Simulation summary

Q: What does r2SCAN+rVV10 give for Zr$_3$TeCl$_7$ (P3m1)?
A: The maximum local magnetic moment is 0.49 Bohr magnetons, the J$_s$ is 0.00 T and the E(lowest non-FM order) − E(FM) is -1 meV per magnetic atom.

Q: What does HSE06 hybrid DFT give for LaMn$_3$AlN$_4$ (I4$_1$/a)?
A: The maximum local magnetic moment is 3.82 Bohr magnetons, the J$_s$ is 0.00 T and the E(lowest non-FM order) − E(FM) is -454 meV per magnetic atom.

Task: estimate the r2SCAN+U result for Mg4VO5 (R-3m).
Answer: maximum local magnetic moment 2.17 Bohr magnetons, J$_s$ 0.00 T and E(lowest non-FM order) − E(FM) -284 meV per magnetic atom

Q: What does r2SCAN meta-GGA give for Cr$_2$Ga$_3$Si (P4/mmm)?
A: The maximum local magnetic moment is 3.06 Bohr magnetons, the J$_s$ is 0.00 T, the absolute value of the spin polarization at E$_F$ is 0.00 % and the E(lowest non-FM order) − E(FM) is -134 meV per magnetic atom.

Q: What does HSE06 hybrid DFT give for Mn2Fe3Cr(PO4)6 (P1)?
A: The maximum local magnetic moment is 3.99 Bohr magnetons, the J$_s$ is 0.05 T and the E(lowest non-FM order) − E(FM) is -9 meV per magnetic atom.

Task: estimate the r2SCAN meta-GGA result for Th$_2$V$_3$Tc (R$\bar{3}$m).
Answer: maximum local magnetic moment 1.64 Bohr magnetons, J$_s$ 0.05 T, absolute value of the spin polarization at E$_F$ 5 % and E(lowest non-FM order) − E(FM) -34 meV per magnetic atom

Task: estimate the r2SCAN+U result for TiGeMoO6 (Pc) (remark: the magnetic order is undecided).
Answer: maximum local magnetic moment 1.11 Bohr magnetons, J$_s$ 0.25 T and E(lowest non-FM order) − E(FM) 0.0 meV per magnetic atom

Q: What does r2SCAN+U give for InTiF$_4$ (Cmcm) (remark: the magnetic order is undecided)?
A: The maximum local magnetic moment is 0.70 Bohr magnetons, the J$_s$ is 0.12 T and the absolute value of the spin polarization at E$_F$ is 24 %.

Task: estimate the r2SCAN meta-GGA result for MnFeCo$_2$P$_2$ (Pmc2$_1$).
Answer: maximum local magnetic moment 3.23 Bohr magnetons, J$_s$ 0.90 T, absolute value of the spin polarization at E$_F$ 31 % and E(lowest non-FM order) − E(FM) 29 meV per magnetic atom

Task: estimate the r2SCAN meta-GGA result for NiF$_3$ (R$\bar{3}$).
Answer: maximum local magnetic moment 1.57 Bohr magnetons, J$_s$ 0.27 T and E(lowest non-FM order) − E(FM) 12 meV per magnetic atom

Q: What does r2SCAN meta-GGA give for Sr3MgIrO6 (R-3c) (remark: the magnetic order is undecided)?
A: The maximum local magnetic moment is 0.47 Bohr magnetons, the J$_s$ is 0.08 T and the E(lowest non-FM order) − E(FM) is 2 meV per magnetic atom.

Task: estimate the r2SCAN+rVV10 result for CoTaTe$_2$ (P2$_1$/c).
Answer: maximum local magnetic moment 1.05 Bohr magnetons, J$_s$ 0.00 T, absolute value of the spin polarization at E$_F$ 0.00 % and E(lowest non-FM order) − E(FM) -21 meV per magnetic atom

Q: What does r2SCAN meta-GGA give for Ba$_5$Pa$_3$O$_{12}$ (P2$_1$/c) (remark: the magnetic order is undecided)?
A: The maximum local magnetic moment is 0.27 Bohr magnetons, the J$_s$ is 0.03 T, the absolute value of the spin polarization at E$_F$ is 100 % and the E(lowest non-FM order) − E(FM) is 1 meV per magnetic atom.

Q: What does r2SCAN+U give for RbFeIO$_6$ (P312) (remark: the magnetic order is undecided)?
A: The maximum local magnetic moment is 3.43 Bohr magnetons, the J$_s$ is 0.32 T and the E(lowest non-FM order) − E(FM) is 1 meV per magnetic atom.

Q: What does r2SCAN+rVV10 give for PbBi$_{25}$MnThSe$_{18}$S$_3$ (P1) (remark: the magnetic order is undecided)?
A: The maximum local magnetic moment is 4.41 Bohr magnetons, the J$_s$ is 0.04 T, the absolute value of the spin polarization at E$_F$ is 4 % and the E(lowest non-FM order) − E(FM) is 0.1 meV per magnetic atom.

Q: What does r2SCAN meta-GGA give for Mn$_3$Zn (Pmmn)?
A: The maximum local magnetic moment is 3.82 Bohr magnetons, the J$_s$ is 0.79 T, the absolute value of the spin polarization at E$_F$ is 13 % and the E(lowest non-FM order) − E(FM) is -178 meV per magnetic atom.

Q: What does r2SCAN+rVV10 give for InVTe$_3$ (C2/c) (remark: the magnetic order is undecided)?
A: The maximum local magnetic moment is 2.17 Bohr magnetons, the J$_s$ is 0.16 T, the absolute value of the spin polarization at E$_F$ is 69 % and the E(lowest non-FM order) − E(FM) is 3 meV per magnetic atom.

Q: What does r2SCAN meta-GGA give for Sc$_6$CoRu$_5$ (Immm)?
A: The maximum local magnetic moment is 1.31 Bohr magnetons, the J$_s$ is 0.00 T, the absolute value of the spin polarization at E$_F$ is 0.00 % and the E(lowest non-FM order) − E(FM) is -20 meV per magnetic atom.

Task: estimate the r2SCAN meta-GGA result for Tl$_2$CoF$_6$ (F$\bar{4}$3m).
Answer: maximum local magnetic moment 2.57 Bohr magnetons, J$_s$ 0.00 T and E(lowest non-FM order) − E(FM) -16 meV per magnetic atom

Task: estimate the r2SCAN meta-GGA result for MnCoSi$_2$ (P2$_1$).
Answer: maximum local magnetic moment 1.79 Bohr magnetons, J$_s$ 0.54 T, absolute value of the spin polarization at E$_F$ 67 % and E(lowest non-FM order) − E(FM) 15 meV per magnetic atom

Q: What does r2SCAN meta-GGA give for NbW$_2$Mn$_4$B$_4$ (I4/mmm)?
A: The maximum local magnetic moment is 1.91 Bohr magnetons, the J$_s$ is 0.77 T, the absolute value of the spin polarization at E$_F$ is 31 % and the E(lowest non-FM order) − E(FM) is 8 meV per magnetic atom.

Q: What does r2SCAN+rVV10 give for Zr$_4$Co$_2$In$_5$ (P2/m)?
A: The maximum local magnetic moment is 1.05 Bohr magnetons, the J$_s$ is 0.00 T, the absolute value of the spin polarization at E$_F$ is 0.00 % and the E(lowest non-FM order) − E(FM) is -34 meV per magnetic atom.

Q: What does r2SCAN+rVV10 give for MnCo$_2$As$_2$ (P2$_1$/m)?
A: The maximum local magnetic moment is 3.65 Bohr magnetons, the J$_s$ is 0.00 T, the absolute value of the spin polarization at E$_F$ is 0.00 % and the E(lowest non-FM order) − E(FM) is -15 meV per magnetic atom.

Q: What does r2SCAN+U give for Ni2Al2O5 (P-1)?
A: The maximum local magnetic moment is 1.68 Bohr magnetons, the J$_s$ is 0.00 T and the E(lowest non-FM order) − E(FM) is -62.2 meV per magnetic atom.

Q: What does r2SCAN+rVV10 give for Cr$_2$RuSb$_6$ (P2$_1$/c)?
A: The maximum local magnetic moment is 2.98 Bohr magnetons, the J$_s$ is 0.00 T, the absolute value of the spin polarization at E$_F$ is 0.00 % and the E(lowest non-FM order) − E(FM) is -94 meV per magnetic atom.

Q: What does r2SCAN meta-GGA give for Cu$_2$IrO$_4$ (P2$_1$)?
A: The maximum local magnetic moment is 0.57 Bohr magnetons, the J$_s$ is 0.00 T, the absolute value of the spin polarization at E$_F$ is 0.00 % and the E(lowest non-FM order) − E(FM) is -48 meV per magnetic atom.

Q: What does r2SCAN meta-GGA give for Cu3SiO4 (I-42m) (remark: the magnetic order is undecided)?
A: The maximum local magnetic moment is 0.35 Bohr magnetons, the J$_s$ is 0.13 T, the absolute value of the spin polarization at E$_F$ is 100 % and the E(lowest non-FM order) − E(FM) is 3 meV per magnetic atom.

Q: What does r2SCAN+U give for Ca$_4$MnO$_5$ (I4/m)?
A: The maximum local magnetic moment is 4.33 Bohr magnetons, the J$_s$ is 0.00 T and the E(lowest non-FM order) − E(FM) is -10 meV per magnetic atom.

Task: estimate the r2SCAN meta-GGA result for La$_2$Fe$_3$CoGe$_4$ (C222) (remark: the magnetic order is undecided).
Answer: maximum local magnetic moment 2.74 Bohr magnetons, J$_s$ 0.00 T, absolute value of the spin polarization at E$_F$ 0.00 % and E(lowest non-FM order) − E(FM) -41 meV per magnetic atom

Task: estimate the r2SCAN meta-GGA result for LiTmTa$_5$ (P4/nmm) (remark: 4f moments left out; the magnetic order is undecided).
Answer: maximum local magnetic moment 0.26 Bohr magnetons, J$_s$ 0.00 T, absolute value of the spin polarization at E$_F$ 0.00 % and E(lowest non-FM order) − E(FM) -2 meV per magnetic atom

Task: estimate the r2SCAN meta-GGA result for La$_7$Mn$_5$Os$_4$O$_{24}$ (P1).
Answer: maximum local magnetic moment 4.07 Bohr magnetons, J$_s$ 0.37 T and E(lowest non-FM order) − E(FM) 9 meV per magnetic atom

Task: estimate the HSEsol result for MnZr$_3$(P$_2$O$_7$)$_4$ (P1) (remark: the magnetic order is undecided).
Answer: maximum local magnetic moment 2.42 Bohr magnetons, J$_s$ 0.06 T and E(lowest non-FM order) − E(FM) 0.0 meV per magnetic atom